{"compound": "C3H6N4O3", "space_group": "C2/c", "method": "r2SCAN+rVV10", "cell volume V (Z = 8) [Å³]": 1036, "volume per atom [Å³]": 8.090}
{"compound": "CrNi4", "space_group": "I4/m", "method": "MACE-MPA-0 (machine-learned potential)", "volume of the conventional unit cell (10 atoms) [Å³]": 110.8}
{"compound": "GeO2SnSr6", "space_group": "Imm2", "method": "BLYP+D3(BJ)", "unit cell volume (20 atoms) [Å³]": 517.6}
{"compound": "LiNaO6Ta2", "space_group": "Amm2", "method": "DFT-PBE", "cell volume [Å³]": 252.4, "number of formula units Z": 2}
{"compound": "Pb2AlOsO6", "space_group": "Fm-3m", "method": "DFT-r2SCAN", "cell volume (Z = 4) [Å³]": 471.6}
{"compound": "C4TiW3", "space_group": "Amm2", "method": "PET-MAD-S 1.6 (machine-learned potential)", "cell volume [Å³]": 168.1, "number of formula units Z": 2}
{"compound": "As6Co4K3W2", "space_group": "Immm", "method": "DFT-r2SCAN", "unit cell volume [Å³]": 624.3, "number of atoms in the cell": 30}
{"compound": "Br2Cl2Li2Mg", "space_group": "Cmmm", "method": "PBE0", "unit cell volume (14 atoms) [Å³]": 301.7, "volume per atom [Å³]": 21.55}
{"compound": "AlGaO2", "space_group": "R-3m", "method": "DFT-r2SCAN", "unit cell volume (hexagonal axes) [Å³]": 123.6, "number of formula units Z": 3}
{"compound": "SrCuSi", "space_group": "P-6m2", "method": "HISS+SOC", "cell volume V [Å³]": 68.47, "number of formula units Z": 1}
{"compound": "Cd4S2SeTe", "space_group": "Pm", "method": "TM", "unit cell volume [Å³]": 225.0, "number of formula units Z": 1, "volume per atom [Å³]": 28.12}
{"compound": "AlNaSe4Zn2", "space_group": "I-42m", "method": "vdW-DF", "cell volume V [Å³]": 423.2, "number of atoms in the cell": 16, "volume per atom [Å³]": 26.45}